Task: estimate the r²SCAN result for orthorhombic Ca2Si in Pnma (at 600 K).
Answer: lattice thermal conductivity (a) 1.3 W/(m K), lattice thermal conductivity (b) 1.4 W/(m K) and lattice thermal conductivity (c) 1.4 W/(m K)

Task: estimate the r²SCAN result for YAgCr2O8 in I-4, no. 82 (absolute temperature 600 K).
Answer: lattice thermal conductivity 1.4 W/(m K), isotopically pure lattice thermal conductivity 1.4 W/(m K), lattice thermal conductivity in 100 nm grains 1.4 W/(m K), lattice thermal diffusivity 0.46 mm²/s, isochoric heat capacity 3.13 MJ/(m³ K) and heat capacity weighted anharmonic linewidth percent of frequency 5.8

Q: What does r²SCAN give for CuMgZn2Se4 in I-42m, no. 121 (absolute temperature 300 K) (remark: metallic, and in good metals electrons carry most of the heat; the lattice part leaves out scattering by electrons, so may be too high)?
A: The lattice thermal conductivity is 9.3 W/(m K), the isotopically pure lattice thermal conductivity is 9.5 W/(m K), the lattice thermal conductivity in 100 nm grains is 4.6 W/(m K), the lattice thermal diffusivity is 5.5 mm²/s, the isochoric heat capacity is 1.70 MJ/(m³ K) and the heat capacity weighted anharmonic linewidth percent of frequency is 1.5.

Task: estimate the r²SCAN+rVV10 result for RbMnSb in P4/nmm, no. 129 (absolute temperature 300 K).
Answer: lattice thermal conductivity 3.4 W/(m K), isotopically pure lattice thermal conductivity 3.4 W/(m K), lattice thermal conductivity in 100 nm grains 2.4 W/(m K), lattice thermal diffusivity 2.6 mm²/s, isochoric heat capacity 1.30 MJ/(m³ K) and heat capacity weighted anharmonic linewidth percent of frequency 1.3

In the lab, CaZrO3 (Pnma) shows a thermal conductivity of 4.6 W/(m K) (commercial dielectric ceramic grade).
Task: estimate the r²SCAN result for CaZrO3 in Cmcm (at 300 K).
Answer: lattice thermal conductivity (a) 12 W/(m K), lattice thermal conductivity (b) 3.6 W/(m K) and lattice thermal conductivity (c) 5.8 W/(m K)

Q: What does r²SCAN+rVV10 give for Cu4ZrTe4 in I-42m, no. 121 (absolute temperature 600 K)?
A: The lattice thermal conductivity (a) is 1.8 W/(m K), the lattice thermal conductivity (b) is 1.8 W/(m K) and the lattice thermal conductivity (c) is 1.4 W/(m K).

Q: What does r²SCAN give for Ca2Ge3O8 in C2/m (at 300 K)?
A: The lattice thermal conductivity is 7.6 W/(m K), the isotopically pure lattice thermal conductivity is 7.7 W/(m K), the lattice thermal conductivity in 100 nm grains is 4.8 W/(m K), the lattice thermal diffusivity is 2.9 mm²/s, the isochoric heat capacity is 2.60 MJ/(m³ K) and the heat capacity weighted anharmonic linewidth percent of frequency is 2.5.

Task: estimate the r²SCAN+U result for CoMn(PO4)2 in P21/m, no. 11 (absolute temperature 600 K).
Answer: lattice thermal conductivity (a) 2.9 W/(m K), lattice thermal conductivity (b) 3.4 W/(m K) and lattice thermal conductivity (c) 2.9 W/(m K)

Task: estimate the r²SCAN+U result for AgZnFeF6 in P-31c, no. 163 (absolute temperature 300 K).
Answer: lattice thermal conductivity 1.6 W/(m K), isotopically pure lattice thermal conductivity 1.6 W/(m K), lattice thermal conductivity in 100 nm grains 1.4 W/(m K), lattice thermal diffusivity 0.61 mm²/s, isochoric heat capacity 2.61 MJ/(m³ K) and heat capacity weighted anharmonic linewidth percent of frequency 5.3

Q: What does r²SCAN give for Mg2NbN3 in C2/c (at 300 K)?
A: The lattice thermal conductivity (a) is 27 W/(m K), the lattice thermal conductivity (b) is 14 W/(m K) and the lattice thermal conductivity (c) is 27 W/(m K).

Task: estimate the r²SCAN result for K3Tb(PO4)2 in P21/m, no. 11 (absolute temperature 600 K).
Answer: lattice thermal conductivity (a) 0.73 W/(m K), lattice thermal conductivity (b) 1.0 W/(m K) and lattice thermal conductivity (c) 0.93 W/(m K)

Q: What does r²SCAN+U give for ZnMnCr2O6 in R3 (at 300 K)?
A: The lattice thermal conductivity is 13 W/(m K), the isotopically pure lattice thermal conductivity is 14 W/(m K), the lattice thermal conductivity in 100 nm grains is 7.0 W/(m K), the lattice thermal diffusivity is 4.4 mm²/s, the isochoric heat capacity is 3.09 MJ/(m³ K) and the heat capacity weighted anharmonic linewidth percent of frequency is 0.92.

Task: estimate the r²SCAN+U result for FeIn2TeO8 in Cmmm, no. 65 (absolute temperature 300 K).
Answer: lattice thermal conductivity (a) 14 W/(m K), lattice thermal conductivity (b) 8.4 W/(m K) and lattice thermal conductivity (c) 12 W/(m K)

Q: What does r²SCAN+U give for Cu2FeF6 in P21/c, no. 14 (absolute temperature 300 K)?
A: The lattice thermal conductivity (a) is 2.6 W/(m K), the lattice thermal conductivity (b) is 2.2 W/(m K) and the lattice thermal conductivity (c) is 4.0 W/(m K).

Task: estimate the r²SCAN result for AgAuIn2O4 in P-6m2 (at 600 K).
Answer: lattice thermal conductivity (a) 8.3 W/(m K), lattice thermal conductivity (b) 8.3 W/(m K) and lattice thermal conductivity (c) 9.7 W/(m K)

Task: estimate the r²SCAN result for Ba5V3O12F in P63/m (at 300 K).
Answer: lattice thermal conductivity (a) 1.2 W/(m K), lattice thermal conductivity (b) 1.2 W/(m K) and lattice thermal conductivity (c) 1.2 W/(m K)

Q: What does r²SCAN give for BaSiTeO6 in P-31c, no. 163 (absolute temperature 600 K)?
A: The lattice thermal conductivity is 4.2 W/(m K), the isotopically pure lattice thermal conductivity is 4.2 W/(m K), the lattice thermal conductivity in 100 nm grains is 3.4 W/(m K), the lattice thermal diffusivity is 1.6 mm²/s, the isochoric heat capacity is 2.67 MJ/(m³ K) and the heat capacity weighted anharmonic linewidth percent of frequency is 2.4.

Task: estimate the r²SCAN+rVV10 result for SrCa2Bi2 in P-3m1, no. 164 (absolute temperature 300 K).
Answer: lattice thermal conductivity (a) 2.5 W/(m K), lattice thermal conductivity (b) 2.5 W/(m K) and lattice thermal conductivity (c) 2.7 W/(m K)

Q: What does r²SCAN give for Ba2HfTiO6 in P4mm (at 600 K)?
A: The lattice thermal conductivity is 3.4 W/(m K), the isotopically pure lattice thermal conductivity is 3.4 W/(m K), the lattice thermal conductivity in 100 nm grains is 2.9 W/(m K), the lattice thermal diffusivity is 1.2 mm²/s, the isochoric heat capacity is 2.84 MJ/(m³ K) and the heat capacity weighted anharmonic linewidth percent of frequency is 4.5.

Task: estimate the r²SCAN result for Na5TaO5 in C2/c, no. 15 (absolute temperature 600 K).
Answer: lattice thermal conductivity 1.8 W/(m K), isotopically pure lattice thermal conductivity 1.8 W/(m K), lattice thermal conductivity in 100 nm grains 1.6 W/(m K), lattice thermal diffusivity 0.64 mm²/s, isochoric heat capacity 2.82 MJ/(m³ K) and heat capacity weighted anharmonic linewidth percent of frequency 7.7

Q: What does r²SCAN+rVV10 give for Ag2BeSnSe4 in I-42m, no. 121 (absolute temperature 300 K)?
A: The lattice thermal conductivity is 0.91 W/(m K), the isotopically pure lattice thermal conductivity is 0.92 W/(m K), the lattice thermal conductivity in 100 nm grains is 0.77 W/(m K), the lattice thermal diffusivity is 0.57 mm²/s, the isochoric heat capacity is 1.60 MJ/(m³ K) and the heat capacity weighted anharmonic linewidth percent of frequency is 5.9.

Q: What does r²SCAN give for Ti2Fe3Sb2 in R3m, no. 160 (absolute temperature 300 K)?
A: The lattice thermal conductivity (a) is 11 W/(m K), the lattice thermal conductivity (b) is 11 W/(m K) and the lattice thermal conductivity (c) is 9.6 W/(m K).

Q: What does r²SCAN give for Cr5B3 in I4/mcm, no. 140 (absolute temperature 600 K) (remark: metallic, and in good metals electrons carry most of the heat; the lattice part leaves out scattering by electrons, so may be too high)?
A: The lattice thermal conductivity is 24 W/(m K), the isotopically pure lattice thermal conductivity is 25 W/(m K), the lattice thermal conductivity in 100 nm grains is 14 W/(m K), the lattice thermal diffusivity is 5.7 mm²/s, the isochoric heat capacity is 4.21 MJ/(m³ K) and the heat capacity weighted anharmonic linewidth percent of frequency is 0.80.

Task: estimate the r²SCAN result for Sr2MnN3 in Cmce, no. 64 (absolute temperature 600 K).
Answer: lattice thermal conductivity (a) 2.4 W/(m K), lattice thermal conductivity (b) 1.7 W/(m K) and lattice thermal conductivity (c) 2.0 W/(m K)

Q: What does r²SCAN+rVV10 give for β-HfNCl (absolute temperature 600 K)?
A: The lattice thermal conductivity is 5.9 W/(m K), the isotopically pure lattice thermal conductivity is 6.0 W/(m K), the lattice thermal conductivity in 100 nm grains is 4.5 W/(m K), the lattice thermal diffusivity is 2.6 mm²/s, the isochoric heat capacity is 2.30 MJ/(m³ K) and the heat capacity weighted anharmonic linewidth percent of frequency is 2.0.

Task: estimate the r²SCAN result for Al3CrS6 in R3, no. 146 (absolute temperature 600 K).
Answer: lattice thermal conductivity (a) 3.9 W/(m K), lattice thermal conductivity (b) 3.9 W/(m K) and lattice thermal conductivity (c) 2.7 W/(m K)

Task: estimate the r²SCAN result for T′-Nd2CuO4 in I4/mmm (at 600 K).
Answer: lattice thermal conductivity (a) 4.4 W/(m K), lattice thermal conductivity (b) 4.4 W/(m K) and lattice thermal conductivity (c) 2.2 W/(m K)

Q: What does r²SCAN+rVV10 give for PdSeO3 in P21/m, no. 11 (absolute temperature 600 K)?
A: The lattice thermal conductivity is 4.0 W/(m K), the isotopically pure lattice thermal conductivity is 4.0 W/(m K), the lattice thermal conductivity in 100 nm grains is 3.2 W/(m K), the lattice thermal diffusivity is 1.6 mm²/s, the isochoric heat capacity is 2.54 MJ/(m³ K) and the heat capacity weighted anharmonic linewidth percent of frequency is 2.2.

Task: estimate the r²SCAN result for BaCuP in P-6m2, no. 187 (absolute temperature 600 K).
Answer: lattice thermal conductivity (a) 1.8 W/(m K), lattice thermal conductivity (b) 1.8 W/(m K) and lattice thermal conductivity (c) 2.6 W/(m K)

Task: estimate the r²SCAN+U result for CaMnFeF6 in P42nm, no. 102 (absolute temperature 300 K).
Answer: lattice thermal conductivity (a) 3.2 W/(m K), lattice thermal conductivity (b) 3.2 W/(m K) and lattice thermal conductivity (c) 4.2 W/(m K)

Q: What does r²SCAN give for NaInGe2O6 in C2/c, no. 15 (absolute temperature 600 K)?
A: The lattice thermal conductivity is 1.9 W/(m K), the isotopically pure lattice thermal conductivity is 1.9 W/(m K), the lattice thermal conductivity in 100 nm grains is 1.7 W/(m K), the lattice thermal diffusivity is 0.63 mm²/s, the isochoric heat capacity is 3.02 MJ/(m³ K) and the heat capacity weighted anharmonic linewidth percent of frequency is 7.3.

Q: What does r²SCAN give for SmEr3S6 in P21/m, no. 11 (absolute temperature 600 K)?
A: The lattice thermal conductivity is 1.8 W/(m K), the isotopically pure lattice thermal conductivity is 1.8 W/(m K), the lattice thermal conductivity in 100 nm grains is 1.4 W/(m K), the lattice thermal diffusivity is 1.0 mm²/s, the isochoric heat capacity is 1.77 MJ/(m³ K) and the heat capacity weighted anharmonic linewidth percent of frequency is 3.8.